{"formula": "rhombohedral RbLiTlSb", "sg": "R3m", "xc": "r²SCAN-L", "theoretical smallest direct gap [eV]": 1.083}
{"formula": "hexagonal Ti₆VTe₂", "sg": "P6̄2m", "xc": "DFT (r2SCAN)", "shear modulus [GPa]": 48.5, "Young's modulus [GPa]": 127, "Poisson ratio": 0.31, "density [g/cm³]": 6.08, "hydrostatic bulk modulus [GPa]": 112, "universal anisotropy index": 0.50}